At the r2SCAN+rVV10 level, (Al2O3)0.562(SiO2)0.281(CaO)0.156 glass (remark: a learned potential made the glass) shows a harmonic heat capacity (100 K) of 0.242 J/(g K), a harmonic heat capacity (150 K) of 0.410 J/(g K), a harmonic heat capacity (200 K) of 0.554 J/(g K), a harmonic heat capacity (250 K) of 0.673 J/(g K), a harmonic heat capacity (300 K) of 0.768 J/(g K) and a harmonic heat capacity (400 K) of 0.901 J/(g K).